We ran r2SCAN on ScMo6S8 [P1] (remark: metallic, and in good metals electrons carry most of the heat) and found that its Pugh's ratio B/G is 2.72, its longitudinal wave velocity is 4.88 km/s, its transverse sound velocity is 2.43 km/s, its average sound velocity is 2.72 km/s, its θD is 306 K and its κL,min is 0.77 W/(m·K).

We ran r2SCAN on Sr₂Au₆Ge₃ [P-62m, no. 189] (remark: metallic, and in good metals electrons carry most of the heat) and found that its Pugh's ratio B/G is 4.56, its longitudinal wave velocity is 2.96 km/s, its transverse sound velocity is 1.22 km/s, its average sound velocity is 1.38 km/s, its θD is 147 K and its κL,min is 0.38 W/(m·K).